First-principles data

compound, symmetry, theory, molar heat capacity at constant volume at 50 K [J/(mol K)], molar heat capacity at constant volume at 100 K [J/(mol K)], molar heat capacity at constant volume at 200 K [J/(mol K)], molar heat capacity at constant volume at 298 K [J/(mol K)], molar heat capacity at constant volume at 600 K [J/(mol K)], molar heat capacity at constant volume at 1000 K [J/(mol K)]
Ba2ZrVO6, No. 139, r2SCAN+U, 35, 95, 171, 205, 236, 244
beta-MnB4O7, -, r2SCAN+U, 7, 35, 97, 151, 240, 275
CaSnSe3, No. 148, r2SCAN+rVV10, 46.5, 88.5, 113.5, 119.5, 123.5, 124.0
Ba5Sb2O2, No. 123, r2SCAN+rVV10, 117.9, 173.7, 207.0, 216.0, 222.3, 224.1
V5Te4, No. 12, r2SCAN, 63.0, 144.0, 198.0, 211.5, 221.4, 223.2
MgFeF4, No. 65, r2SCAN+U, 17.4, 54.6, 104.4, 125.4, 142.8, 147.0
ordered Mg0.5Hg0.5Te, No. 122, r2SCAN+rVV10, 24.8, 37.4, 45.8, 47.8, 49.4, 49.6
Pb2Cu3O2(NO3)2(SeO3)2, No. 36, r2SCAN+rVV10, 122, 230, 345, 414, 511, 547
CsKNa2Li12Si4O16, I4/m, r2SCAN, 86, 241, 486, 634, 806, 864
olivine-type NaHoGeO4, -, r2SCAN, 23.1, 62.3, 110.6, 135.1, 161.7, 169.4
ordered Hg0.5Zn0.5Te, No. 8, r2SCAN+rVV10, 25.8, 40.0, 47.0, 48.6, 49.6, 49.8
RbMgBO3, No. 198, r2SCAN, 22.2, 52.2, 85.8, 104.4, 130.2, 141.6